Computed values

Cd₂SeTe (R3m) / GGA-PBEsol / unit-cell volume (hexagonal axes): 374.8 Å³ / number of atoms in the cell: 12
In₇GaAs₈ (Pm) / PBE+D4 / conventional cell volume: 449.4 Å³ / number of formula units Z: 1
Mo₂FeTe₄ (P1̄) / r²SCAN / volume of the unit cell: 349.5 Å³ / number of formula units Z: 2 / volume per atom: 24.96 Å³
TiTa₄W₃ (R3m) / r²SCAN / unit cell volume (hexagonal axes): 405.8 Å³ / number of atoms in the cell: 24
Au₂HgIn₂Sn (R3m) / r²SCAN / volume of the unit cell (hexagonal axes): 433.4 Å³ / number of atoms in the cell: 18
MnCo2CuInSi (R3m) / r²SCAN / cell volume (hexagonal axes): 484.6 Å³ / number of formula units Z: 6
RuAl (P2₁3) / r2SCAN+SOC / cell volume (Z = 4): 110.6 Å³
PtS (P42/m) / LDA / unit cell volume (Z = 8): 264.8 Å³
RaBaSe₂ (R3̄m) / r²SCAN / conventional cell volume (hexagonal axes, 12 atoms): 460.8 Å³ / volume per atom: 38.40 Å³
Ta4CSb2P (P-3m1) / PET-OMat-S (machine-learned potential) / unit cell volume: 140.0 Å³ / number of formula units Z: 1 / volume per atom: 17.50 Å³
Ge₃SiC₆ (R3m) / r2SCAN+rVV10 / volume of the unit cell (hexagonal axes, 30 atoms): 324.3 Å³ / volume per atom: 10.81 Å³
In₂GaP₂Sb (Cm) / r²SCAN / conventional cell volume (12 atoms): 318.4 Å³
Y2Sc2InN5 (R3m) / r2SCAN+D3(BJ) / volume of the unit cell (hexagonal axes): 383.3 Å³ / number of atoms in the cell: 30 / volume per atom: 12.78 Å³
Ca₅Ag₄Al (P4/mmm) / r²SCAN / volume of the conventional unit cell (Z = 1): 251.6 Å³
In₂ScPd₃ (P4/mmm) / GGA-PBEsol / unit-cell volume (Z = 1): 103.4 Å³
RbTi4O8 (Cm) / r2SCAN+U / cell volume V: 313.8 Å³ / number of formula units Z: 2
Ca3In4Ga2As6 (C2/m) / r²SCAN / unit cell volume (30 atoms): 768.3 Å³
Ce2AcNpO8 (Pmmm) / r²SCAN / cell volume V (Z = 1): 168.8 Å³ / volume per atom: 14.07 Å³
Ti₂PdNiSi₄ (Pm) / PET-OMat-S (machine-learned potential) / volume of the conventional unit cell (8 atoms): 110.7 Å³
chalcopyrite ZnSiP2 (I-42d) / MACE-MPA-0 (machine-learned potential) / unit cell volume: 313.4 Å³ / number of formula units Z: 4 / volume per atom: 19.59 Å³
Sb₂Te₃ (R3̄c) / r²SCAN / cell volume V (hexagonal axes): 1089 Å³ / number of atoms in the cell: 30 / volume per atom: 36.29 Å³
ScGa₂AlO₆ (Cm) / GGA-PBE / volume of the unit cell: 226.1 Å³ / number of formula units Z: 2
Zn₃SeS₂ (Imm2) / r²SCAN / conventional cell volume (Z = 2): 247.0 Å³
ScRuRhGa (F4̄3m) / HISS / unit cell volume (16 atoms): 234.2 Å³
AlSnTe₃ (P3̄1m) / rev-vdW-DF2 / cell volume V: 323.9 Å³ / number of formula units Z: 2
Hg₃CdTe₄ (Pc) / LDA / volume of the conventional unit cell: 522.3 Å³ / number of atoms in the cell: 16
Rb₃LiNp₃Se₈ (R3̄m) / r2SCAN+rVV10 / unit-cell volume (hexagonal axes, Z = 3): 1432 Å³
CaMg3Cu8 (R3m) / r²SCAN / unit cell volume (hexagonal axes): 531.0 Å³ / number of formula units Z: 3 / volume per atom: 14.75 Å³
GaTe₂O₄F₃ (Pc) / HSE06+D3 / unit-cell volume: 318.6 Å³ / number of atoms in the cell: 20 / volume per atom: 15.93 Å³
Ti₈AgAuIn₆ (I4/mmm) / MACE-MPA-0 (machine-learned potential) / volume of the unit cell (Z = 2): 595.5 Å³
Hf2WS2Se4 (P3m1) / r2SCAN+rVV10 / unit cell volume: 209.2 Å³ / number of atoms in the cell: 9 / volume per atom: 23.24 Å³
NaGaB₂O₅ (Cc) / r²SCAN / volume of the unit cell: 485.6 Å³ / number of atoms in the cell: 36